Calculated properties

When CoNi3SiGe (P3m1) is calculated with MACE-MPA-0 (machine-learned potential), the unit-cell volume (Z = 1) is 67.64 Å³ and the volume per atom is 11.27 Å³.

We ran PET-OMAD-S (machine-learned potential) on CsKNaYCl6 (F-43m) and found that its cell volume (40 atoms) is 1191 Å³.

When Ca2LaRu (Pnma) is calculated with r²SCAN, the unit cell volume is 500.2 Å³ and the number of atoms in the cell is 16.

When Sr4O2(SO4)S (P1) is calculated with r²SCAN, the conventional cell volume is 1262 Å³, the number of atoms in the cell is 72 and the volume per atom is 17.53 Å³.